Within r2SCAN+rVV10, melt-quenched amorphous B–C (44 at.% B and 56 at.% C, mass density 2.977 g cm⁻³) (remark: a learned potential made the glass; the glass is under strong stress) is found to have a vibrational contribution to the entropy at 300 K of 0.645 k_B per atom and a zero-point energy per atom of 148 meV per atom.

Within PBEsol+DMFT, Heusler ZrNi2In [Fm-3m] is found to have a Sommerfeld coefficient of 10.528 mJ/(mol K²).

Within PBEsol+DMFT, Mg6Ni2Ag [P-3m1] is found to have a Sommerfeld coefficient of 10.935 mJ/(mol K²).

Ga2CuNi2 [P4/mbm, no. 127] was studied in r²SCAN, where its E above hull equals 100 meV per atom, its atomization energy per atom equals 4.00 eV per atom, its density of states at the Fermi level equals 0.42 per eV per atom, its γ_band equals 4.90 mJ/(mol K²) and its density equals 8.57 g/cm³.

Pt3Ni2Ta3 [Immm, no. 71] was studied in r²SCAN, where its E above hull equals 85 meV per atom, its atomization energy per atom equals 6.81 eV per atom, its density of states at the Fermi level equals 0.80 per eV per atom, its γ_band equals 15.12 mJ/(mol K²), its density equals 17.49 g/cm³ and its energy of formation including the spin-orbit interaction equals -0.528 eV per atom.

Within PBEsol+DMFT, Ti5Te6Se2 [C2/m, no. 12] (same cell size and shape as Hf5Te6Se2) is found to have a Sommerfeld coefficient of 42.15 mJ/(mol K²).

K3Ag2MnCl8 [P-3m1] was studied in r2SCAN+U+rVV10, where its E above hull equals 92 meV per atom, its density of states at the Fermi level equals 0.12 per eV per atom, its γ_band equals 4.1 mJ/(mol K²) and its density equals 2.94 g/cm³.

Zn3Au8 [C2/m, no. 12] was studied in r²SCAN, where its E above hull equals 14 meV per atom, its atomization energy per atom equals 3.03 eV per atom, its density of states at the Fermi level equals 0.24 per eV per atom, its γ_band equals 6.2 mJ/(mol K²), its density equals 16.12 g/cm³ and its energy of formation including the spin-orbit interaction equals -0.148 eV per atom.

Within PBEsol+DMFT, TiCo4Al3 [I4/mmm] is found to have a Sommerfeld coefficient of 26.592 mJ/(mol K²).

IrRhCoNb [Pmmm, no. 47] was studied in r²SCAN, where its E above hull equals 22 meV per atom, its atomization energy per atom equals 6.36 eV per atom, its density of states at the Fermi level equals 0.52 per eV per atom, its γ_band equals 4.88 mJ/(mol K²), its density equals 13.25 g/cm³ and its energy of formation including the spin-orbit interaction equals -0.433 eV per atom.

Within r²SCAN, PtMo3V4 [P4/mmm, no. 123] is found to have an E above hull of 33 meV per atom, an atomization energy per atom of 5.42 eV per atom, a density of states at the Fermi level of 0.65 per eV per atom, a γ_band of 12.32 mJ/(mol K²), a density of 10.02 g/cm³ and an energy of formation including the spin-orbit interaction of -0.271 eV per atom.

Within r²SCAN, RhSr3C4 [C2/m, no. 12] is found to have an E above hull of 0.0 meV per atom, an atomization energy per atom of 5.39 eV per atom, a density of states at the Fermi level of 0.28 per eV per atom, a γ_band of 5.28 mJ/(mol K²) and a density of 4.59 g/cm³.

Within r²SCAN, a-Cu–W (67 at.% Cu and 33 at.% W) (remark: a learned potential made the glass; the alloy has partly unmixed; some cells are partly ordered) is found to have a vibrational contribution to the entropy at 300 K of 4.31 k_B per atom and a zero-point energy per atom of 28.9 meV per atom.

NiMgC2 [P4/nmm, no. 129] was studied in PBEsol+DMFT, where its Sommerfeld coefficient equals 0.588 mJ/(mol K²).

Pt2TiSc [Pmma, no. 51] was studied in r²SCAN, where its E above hull equals 56 meV per atom, its atomization energy per atom equals 6.13 eV per atom, its density of states at the Fermi level equals 0.58 per eV per atom, its γ_band equals 5.44 mJ/(mol K²), its density equals 12.12 g/cm³ and its energy of formation including the spin-orbit interaction equals -1.102 eV per atom.

Within r²SCAN, AlGa3Hf2 [Cmmm, no. 65] is found to have an E above hull of 26 meV per atom, an atomization energy per atom of 4.62 eV per atom, a density of states at the Fermi level of 0.29 per eV per atom, a γ_band of 4.08 mJ/(mol K²), a density of 9.54 g/cm³ and an energy of formation including the spin-orbit interaction of -0.485 eV per atom.